First-principles data

G0W0 and the Wannier-Mott model, for the lowest exciton, which may be dark or indirect gives cubic boron antimonide (at the r²SCAN equilibrium geometry) (remark: estimated for the indirect exciton, with the direct one at 3.31 eV, and with the binding by the Wannier–Mott model) a theoretical optical gap of 1.30 eV.